Calculated properties

[HSE06] Nb2Mn (space group I4/mcm): magnetic moment = 1.63 μB/formula unit
[r2SCAN] FeNi4Pt4 (space group I4/mmm): magnetic moment = 8.10 μB/formula unit
[r2SCAN] CaCuTeI (space group P3m1): magnetic moment = 0.00 μB/formula unit
[r2SCAN] Ca3YS4 (space group Pmmm): magnetic moment = 0.00 μB/formula unit
[r2SCAN] Cs2LiTlF6 (space group Fm-3m): magnetic moment = 0.00 μB/formula unit
[LDA] Cs4MnAs2Cl12 (space group R-3m) (remark: other calculations of this phase find no net moment): magnetic moment = 5.00 μB/formula unit
[PBEsol] ZrTiCo6Al4 (space group I4/mmm) (remark: another spin order may be lower): magnetic moment = 0.97 μB/formula unit
[PBE] LiBe3B2 (space group P6/mmm): magnetic moment = 0.00 μB/formula unit
[PBE] Co4As9Te3 (space group R3): magnetic moment = 0.00 μB/formula unit
[r2SCAN] Hf2GeAs3 (space group P-4m2): magnetic moment = 0.00 μB/formula unit
[r2SCAN+U] KLaTi2O6 (space group P4/mmm): magnetic moment = 0.00 μB/formula unit
[PBE] FeIr6Pd (space group P4/mmm) (remark: another spin order may be lower): magnetic moment = 2.45 μB/formula unit
[PBE] LaUIr2Si6 (space group P4mm): magnetic moment = 2.4 μB/formula unit
[PBEsol] FeCoAl2 (space group I41/amd) (remark: another spin order may be lower): magnetic moment = 0.52 μB/formula unit
[r2SCAN] Sr2LaScO5 (space group C2/m): magnetic moment = 0.00 μB/formula unit
[r2SCAN] GdRh2S (space group P4mm): magnetic moment = 7.09 μB/formula unit
[HSE06] AgCuI2 (space group P-4m2): magnetic moment = 0.00 μB/formula unit
[r2SCAN] Sc3InN4 (space group P4/nmm): magnetic moment = 0.00 μB/formula unit
[r2SCAN] BaCo2Ge2O7 (space group Pnma): magnetic moment = 0.00 μB/formula unit
[r2SCAN] Hf4Nb2BeP (space group C2): magnetic moment = 0.00 μB/formula unit
[PBEsol] VMoO5 (space group Amm2) (remark: another spin order may be lower): magnetic moment = 0.55 μB/formula unit
[r2SCAN] MnAlSbS (space group R3m) (remark: not the ground state): magnetic moment = 5.0 μB/formula unit
[r2SCAN] Rb2TiH6 (space group Fm-3m): magnetic moment = 0.00 μB/formula unit
[r2SCAN] ZnSn3O7 (space group Pmn21): magnetic moment = 0.00 μB/formula unit
[PBEsol+SOC] Cr3Pt5 (space group Cmmm): magnetic moment = 9.14 μB/formula unit
[r2SCANh] Ag3AuIn2(SO4)6 (space group P-1): magnetic moment = 0.00 μB/formula unit
[r2SCAN] Ba3Cr2TeO9 (space group P63mc): magnetic moment = 0.01 μB/formula unit
[r2SCAN] Zr6Pd2Hg (space group I4/mmm): magnetic moment = 0.00 μB/formula unit
[r2SCAN] MnFe2 (space group Cmcm) (remark: the magnetic order is undecided): magnetic moment = 9.36 μB/formula unit
[r2SCAN+rVV10] Mg2AlN2 (space group P-3m1): magnetic moment = 0.00 μB/formula unit
[r2SCAN] MgGaAlO4 (space group P4122): magnetic moment = 0.00 μB/formula unit
[HSE06] Fe3PbSn2 (space group P6/mmm) (remark: not the ground state): magnetic moment = 8.39 μB/formula unit